Calculated properties

We ran r2SCAN with HSE06 band edges on N on O's site in Zn2SnO4 (P4122) (site 8d at 0.26 0.48 0.99, in the growth that favours it most) and found that its formation energy (EF = Eg/2) is 2.80 eV. When N on O's site in Mg2GeO4 (Fd-3m) (in the growth that favours it most) is calculated with r2SCAN with HSE06 band edges, the formation energy (EF = Eg/2) is 3.15 eV. When Er incorporated on the Ca sublattice (Er_Ca) in orthorhombic MgCaSrSbAs (Cmc21, no. 36) (in the growth that favours it most) is calculated with r2SCAN+rVV10 with HSE06 band edges, the formation energy (EF = Eg/2) is 0.51 eV. When K incorporated on the Ba sublattice (K_Ba) in orthorhombic ordered BaSe0.25S0.75 (Cmmm, no. 65) (site 4g at 0.24 0 0, in the growth that favours it most) is calculated with r2SCAN+rVV10 with HSE06 band edges (remark: further charges may be stable), the formation energy (EF = Eg/2) is -0.04 eV. We ran r2SCAN with HSE06 band edges on Mg incorporated on the La sublattice (Mg_La) in orthorhombic La2NBr2F (Ibam, no. 72) (in the growth that favours it most) and found that its formation energy (EF = Eg/2) is 1.65 eV. When As incorporated on the S sublattice (As_S) in orthorhombic HfP2S6 (Fdd2, no. 43) (site 16b at 0.01 0.23 0.17, in the growth that favours it most) is calculated with r2SCAN+rVV10 with HSE06 band edges, the formation energy (EF = Eg/2) is 1.66 eV. When Na incorporated on the Ba sublattice (Na_Ba) in monoclinic BaB2F8 (C2/m, no. 12) (in the growth that favours it most) is calculated with r2SCAN with HSE06 band edges (remark: further charges may be stable), the formation energy (EF = Eg/2) is -1.69 eV. When S on Se's site in CdZn4Se4S (Imm2) (site 4d at 0 0.1 0.28, in the growth that favours it most) is calculated with r2SCAN with HSE06 band edges, the formation energy (EF = Eg/2) is 0.13 eV. We ran r2SCAN with HSE06 band edges on Li incorporated on the Be sublattice (Li_Be) in tetragonal BeAg2SiS4 (I-4, no. 82) (in the growth that favours it most) and found that its formation energy (EF = Eg/2) is -0.30 eV. We ran r2SCAN+rVV10 with HSE06 band edges on Ga on In's site in BiIn2GaS6 (P21/m) (site 2e at 0.24 0.25 0.78, in the growth that favours it most) and found that its formation energy (EF = Eg/2) is 0.39 eV. When N incorporated on the P sublattice (N_P) in orthorhombic InSiP3 (Pnma, no. 62) (site 4c at 0.13 0.25 0.1, in the growth that favours it most) is calculated with r2SCAN with HSE06 band edges, the formation energy (EF = Eg/2) is 1.90 eV. We ran r2SCAN with HSE06 band edges on interstitial H in normal spinel Mg2TiO4 (Fd-3m) (in the growth that favours it most) and found that its formation energy (EF = Eg/2) is 1.39 eV. We ran r2SCAN with HSE06 band edges on Fe on Mg's site in Mg2InPN4 (Pmn21) (in equilibrium with the phases into which the crystal would decompose) and found that its formation energy (EF = Eg/2) is -0.10 eV. When N incorporated on the O sublattice (N_O) in monoclinic SrO2 (C2/c, no. 15) (in equilibrium with the phases into which the crystal would decompose) is calculated with r2SCAN with HSE06 band edges, the formation energy (EF = Eg/2) is 2.67 eV. We ran r2SCAN with HSE06 band edges on Al incorporated on the Zr sublattice (Al_Zr) in NASICON-type RbZr2P3O12 (in the growth that favours it most) (remark: further charges may be stable) and found that its formation energy (EF = Eg/2) is 0.45 eV. When a Sn vacancy defect (Vac_Sn) in orthorhombic SnLa2S5 (Pbam, no. 55) (in the growth that favours it most) is calculated with r2SCAN with HSE06 band edges, the formation energy (EF = Eg/2) is 2.00 eV. When H at an interstitial site (H_i) in orthorhombic SnNa2K3P3 (Cmce, no. 64) (in the growth that favours it most) is calculated with r2SCAN+rVV10 with HSE06 band edges (remark: further charges may be stable), the formation energy (EF = Eg/2) is 0.85 eV. We ran r2SCAN with HSE06 band edges on F incorporated on the O sublattice (F_O) in orthorhombic LaSb3O9 (Cmcm, no. 63) (site 8f at 0 0.16 0.62, in the growth that favours it most) (remark: further charges may be stable) and found that its formation energy (EF = Eg/2) is 0.15 eV. We ran r2SCAN+rVV10 with HSE06 band edges on interstitial Te (Te_i) in orthorhombic ordered Mg0.5Cd0.5Te (Pmn21, no. 31) (in the growth that favours it most) (remark: further charges may be stable) and found that its formation energy (EF = Eg/2) is 1.40 eV. We ran r2SCAN+rVV10 with HSE06 band edges on As on S's site in PtP2S6 (C2) (site 4c at 0.24 0.16 0.24, in the growth that favours it most) and found that its formation energy (EF = Eg/2) is 1.49 eV. When N incorporated on the P sublattice (N_P) in zinc-blende BP (F-43m, no. 216) (in the growth that favours it most) is calculated with r2SCAN with HSE06 band edges, the formation energy (EF = Eg/2) is 3.09 eV. When an O vacancy defect (Vac_O) in hexagonal BaGeTeO6 (P-6c2, no. 188) (in the growth that favours it most) is calculated with r2SCAN with HSE06 band edges (remark: further charges may be stable), the formation energy (EF = Eg/2) is 1.51 eV. When Sr on Cs's site in CsOH·3H2O (P21/c) (in the growth that favours it most) is calculated with r2SCAN+rVV10 with HSE06 band edges, the formation energy (EF = Eg/2) is 1.21 eV. When Cu at an interstitial site (Cu_i) in antifluorite Be2C (in the growth that favours it most) is calculated with r2SCAN with HSE06 band edges, the formation energy (EF = Eg/2) is 6.47 eV.